{"formula": "Ca₃Au₂AgTl₃", "sg": "P6̄2m", "case": "+3% biaxial strain in the (0001) plane, other dimensions held", "xc": "r2SCAN", "mean in-plane stress, positive in tension [GPa]": 3.382}